{"formula": "CrCo3", "sg": "I4/mmm, no. 139", "xc": "PBEsol", "remark": "doubtful", "net magnetization [Bohr magnetons per atom]": 0.38}
{"formula": "LaOSe", "sg": "I4/mmm, no. 139", "xc": "r²SCAN shifted to the HSE06 gap", "n⊥c (λ = 589 nm)": 2.33, "refractive index along the c axis at 589 nm": 2.58}
{"formula": "Ba2Sr3Al9", "sg": "R-3m, no. 166", "xc": "r2SCAN", "bulk modulus K [GPa]": 42}
{"formula": "Sr4PdGa", "sg": "C2/c, no. 15", "xc": "r2SCAN", "Pd 4d orbital occupancy per atom": 9.7, "mean energy of the filled palladium 4d states measured from the Fermi level [eV]": -2.80, "Ga 4s orbital occupancy per atom": 1.7, "mean energy of the filled gallium 4s states measured from the Fermi level [eV]": -5.67, "Ga 4p orbital occupancy per atom": 3.5, "mean energy of the filled gallium 4p states measured from the Fermi level [eV]": -0.88}
{"formula": "NaAu(SO4)2", "sg": "P2_1/c, no. 14", "xc": "r²SCAN shifted to the HSE06 gap", "589 nm index of refraction with vibration direction nearly normal to (001)": 1.62, "RI at 589 nm (along b)": 1.98, "RI at 589 nm (vibration direction 9° from a)": 2.01}
{"formula": "monoclinic Pd5B2 (201) on a trigonal BaMg2Bi2 (10-11) substrate", "xc": "r²SCAN+rVV10", "remark": "this method failed a lab check: work of separation", "interface separation energy [J/m^2]": 1.91}
{"formula": "MoNi9Ge2", "sg": "P4/mmm", "xc": "r2SCAN", "perceptual lightness L*": 84, "CIELAB a* (+ red, − green)": 0.00, "CIELAB b*": 3, "CIELAB chroma": 3}
{"formula": "Ti3Co4As4", "sg": "Pm, no. 6", "xc": "r2SCAN", "product of resistivity and electron mean free path along the least favourable axis [×10⁻¹⁶ Ω m²]": 146}